Computed values

1. amorphous Si32.5La6.7O32.2N28.6: r2SCAN+rVV10 (remark: a learned potential made the glass) phonon entropy at 300 K 1.68 k_B per atom, energy of zero-point motion 99.7 meV per atom
2. Hf2Pt9Cu [P4/mmm, #123]: DFT-r2SCAN energy above hull (E_hull) 3 meV per atom, cohesion energy 6.46 eV per atom, N(E_F) 0.73 per eV per atom, bare linear specific-heat coefficient γ_b 20.8 mJ/(mol K²), mass density 19.38 g/cm³, heat of formation with spin-orbit effects included -0.791 eV per atom
3. TaVSi [Imma, #74]: PBEsol+DMFT Sommerfeld coefficient γ 5.916 mJ/(mol K²)
4. Mg14HfNb [Amm2, #38]: DFT-r2SCAN energy above hull (E_hull) 97 meV per atom, cohesion energy 2.20 eV per atom, N(E_F) 0.51 per eV per atom, bare linear specific-heat coefficient γ_b 19.4 mJ/(mol K²), mass density 2.90 g/cm³, heat of formation with spin-orbit effects included 0.096 eV per atom
5. VW3C2N2 [P3m1, #156]: PBEsol+DMFT Sommerfeld coefficient γ 5.528 mJ/(mol K²)
6. (110) RuIrCuAl surface [P4mm, #99], film thickness 10.1 Å: PBEsol+DMFT Sommerfeld coefficient γ 7.908 mJ/(mol K²)
7. Ag3Sn4Te8 [C2/m]: r2SCAN+rVV10 energy above hull (E_hull) 44 meV per atom, cohesion energy 3.06 eV per atom, N(E_F) 0.39 per eV per atom, bare linear specific-heat coefficient γ_b 13.8 mJ/(mol K²), mass density 7.01 g/cm³, heat of formation with spin-orbit effects included -0.156 eV per atom
8. Y4Co4In [C2/m, #12]: DFT-r2SCAN energy above hull (E_hull) 91 meV per atom, cohesion energy 4.38 eV per atom, N(E_F) 0.56 per eV per atom, bare linear specific-heat coefficient γ_b 11.88 mJ/(mol K²), mass density 6.37 g/cm³
9. Ti4C3N [Pm-3m, #221]: DFT-r2SCAN C_V at 50 K 4.8 J/(mol K), C_V at 100 K 32.8 J/(mol K), C_V at 200 K 97.6 J/(mol K), C_V at 298 K 137.6 J/(mol K), C_V at 600 K 180.0 J/(mol K), C_V at 1000 K 192.0 J/(mol K)
10. YZr2N3 [P-3m1]: PET-MAD corrected by r2SCAN, by thermodynamic integration heat of fusion by a potential corrected by DFT 313.8 kJ/mol, volume change on melting (DFT-corrected potential) 26.1 %, melting temperature 3029 K
11. amorphous Si18.7B10.1Ge4.3Sr2.9O64: r2SCAN+rVV10 (remark: a learned potential made the glass) phonon entropy at 300 K 1.85 k_B per atom, energy of zero-point motion 105 meV per atom
12. CrCo3Rh5 [Imm2, #44]: PBEsol+DMFT Sommerfeld coefficient γ 58.824 mJ/(mol K²)